Calculated properties

We ran DFT-r2SCAN on Pu2Si2O7 [C2/m] and found that its energy above hull (E_hull) is 29 meV/atom, its cohesive energy of the solid is 6.51 eV/atom, its calculated density is 7.03 g/cm³ and its formation energy E_f calculated with spin–orbit coupling (SOC) is -3.245 eV/atom. When PdPt3In2Te6 [P-3m1] is calculated with r²SCAN+rVV10, the L* is 80, the CIELAB a* (+ red, − green) is 0.00, the CIELAB b* (+ yellow, − blue) is -2 and the CIELAB chroma C* is 2. When La8Cu2Zn [C2/m] is calculated with DFT-r2SCAN, the interband contribution to ε2 at 3 eV is 8.2 and the interband contribution to ε2 at 5 eV is 4.6. We ran r²SCAN+U on Li2MnP2O7 [P21/c] and found that its mean atomic spin moment of manganese including its induced spin density is 5 μB. When TiAl3C3 [P63/mmc] is calculated with DFT-r2SCAN, the heat of formation is -0.37 eV/atom. We ran DFT-r2SCAN on Zr2ZnN [Cmcm] and found that its N_4d(EF) of Zr in states/(eV·Zr atom) is 0.78, its N_3d(EF) of Zn in states/(eV·Zn atom) is 0.021 and its N_2p(EF) of N in states/(eV·N atom) is 0.066. We ran r²SCAN+rVV10 on C10H12O4 [P21/c] and found that its atomic volume is 8.3 Å³ per atom. We ran r²SCAN and r²SCAN+rVV10 on AgGaSiSe4 [I-4] and found that its maximum Pockels coefficient r_max is 4.41 pm/V, its max. electro-optic FOM (n³r) is 80.9 pm/V and its maximum electro-optic figure of merit n³r/ε (ε along the field) is 8.61 pm/V.